Within r2SCAN+rVV10, CaF₂(110) deposited on MgTiO₃(011̄2) is found to have a work of separation of 1.02 J/m², a shortest distance across of 1.99 Å and an interface dipole of -1.11 eV.
Within TASK, tetragonal ErPS₄ in I4₁/amd, tetragonal is found to have a largest spin moment on one atom of 2.738 μB.
tetragonal EuHCl in P4/nmm, tetragonal was studied in hybrid DFT (HSE06), where its theoretical band gap equals 2.27 eV.
Within DFT (r2SCAN), monoclinic Sc₃Ir₂Ga₄ in C2/m, monoclinic is found to have a shear modulus of 55.8 GPa, a Young's modulus of 146 GPa, a Poisson ratio of 0.31, a density of 8.65 g/cm³, a hydrostatic bulk modulus of 121 GPa and a universal anisotropy index of 0.74.
Within hybrid DFT (HSE06), hexagonal Zr₃NiCu₂Al₃ in P6̄2m, hexagonal is found to have a lowest optical phonon at the zone centre (negative if imaginary) of 144.1 cm⁻¹.
Interstitial H (Hᵢ) in orthorhombic CuNbS₃ in Pnma, orthorhombic was studied in r2SCAN with HSE06 band edges, where its unpaired electrons (charge +1) equals 0.00 and its unpaired electrons (charge 0) equals 1.
Within hybrid DFT (HSE06), HfTiGe2O8 in I-4 (at 2 GPa) is found to have a theoretical band gap of 4.35 eV.
Within PET-MAD-S 1.6 (machine-learned potential), an isolated sheet of Pt₃S₂Se₄ is found to have a formation energy of -0.44 eV per atom.
trigonal BaMg₂N₂ in P3̄m1, trigonal (at a pressure of 6 GPa) was studied in DFT (r2SCAN), where its change in volume equals -5.558 %.
Within DFT (r2SCAN), orthorhombic Ti₄Rh₃Cu₄ in Immm, orthorhombic is found to have a states at the Fermi level of 0.59 per eV per atom.
the W(110)/N-terminated tungsten carbide-structured TaN(101̄2) interface was studied in r2SCAN+rVV10, where its work of separation equals 3.75 J/m², its work of adhesion (at most twice the metal's surface energy) equals 3.75 J/m², its contact angle equals 92 degrees and its spacing equals 1.47 Å.
the interface of InAs₁₋ₓSbₓ (x = 0.5625) with InₓGa₁₋ₓSb (x = 0.8125), pseudomorphic on InP₀.₄₃₇₅Sb₀.₅₆₂₅(001) was studied in HSE06 with spin–orbit coupling (remark: a layer has next to no gap), where its electron barrier from the first layer into the second equals 0.386 eV, its hole barrier from the first layer into the second equals -0.275 eV, its theoretical first layer's gap equals 0.021 eV and its theoretical second layer's gap equals 0.131 eV.
Within DFT (r2SCAN), orthorhombic HoNiGa in Pnma, orthorhombic is found to have a colour CIELAB (L*) of 78, a colour CIELAB (a*) of 1, a colour CIELAB (b*) of 7 and a colour CIELAB (C*) of 7.
Within DFT (r2SCAN), tetragonal Be₂SnGeP₄ in I4̄, tetragonal is found to have a field gradient Vzz (Sn) of -0.147 ×10²¹ V/m², a field gradient's asymmetry (Sn) of 0.00, a field gradient Vzz (Ge) of 1.01 ×10²¹ V/m², a field gradient's asymmetry (Ge) of 0.00, a quadrupole coupling size (Ge) of 4.77 MHz and a highest NQR line (Ge) of 0.795 MHz.
orthorhombic Y₃Ga₂Al₇ in Cmmm, orthorhombic was studied in DFT (r2SCAN), where its absorption of a small sphere in water (400 to 700 nm) equals 11 μm²/μm³ and its absorption of a small sphere in water (700 to 1350 nm) equals 4.1 μm²/μm³.
Within DFT (r2SCAN), tetragonal FeNi₁₂Si₃ in P4/mmm, tetragonal is found to have a states at the Fermi level of 0.51 per eV per atom.
Within DFT (r2SCAN), cubic Ti₆In₂C in Fm3̄m, cubic is found to have a unscreened plasma energy of free electrons of 2.25 eV, a lowest plasmon of 14.76 eV, a sunlight absorbed by an opaque piece of 47 %, a daylight through a 10 nm film of 23 % and a mean interband ε2 from 800 to 2500 nm of 31.
tetragonal Fe₂Pd₉Au in P4/mmm, tetragonal was studied in r2SCAN with spin–orbit coupling, where its orbital moments (spins along c, Au) equals 0.016 μB and its orbital moments (spins along a, Au) equals 0.011 μB.
Within DD-r2SCANH with spin-orbit coupling, Cs5Te3 in I4/m is found to have an excess of the least direct gap over the band gap by DD-r2SCANH of 0.01 eV.
The neutral Rh vacancy (V_Rh) in tetragonal HfRh₂Ga in I4/mmm, tetragonal (32-atom supercell, elemental reference states) was studied in DFT-PBEsol, where its formation energy equals 2.32 eV.
tetragonal Ba₂SrSnN in P4/mmm, tetragonal was studied in r2SCAN+rVV10, where its bulk modulus equals 40 GPa.
orthorhombic Y₄GaSiN in Cmcm, orthorhombic was studied in DFT (r2SCAN), where its theoretical band gap equals 0.00 eV.
Within r2SCAN+rVV10, non-crystalline Al₂₆.₄Ge₅.₄Si₃.₄B₃.₁O₆₁.₈ (remark: a learned potential made the glass) is found to have a mean Born charge (Al) of 2.82 e, a mean Born charge (B) of 2.21 e, a mean Born charge (Ge) of 3.38 e, a mean Born charge (O) of -1.78 e and a mean Born charge (Si) of 3.18 e.
Within r2SCAN+rVV10, non-crystalline (Si₀.₈₁Zr₀.₁₉)O₂ (remark: a learned potential made the glass) is found to have an electronic dielectric constant of 2.48 and a static dielectric constant of 5.45.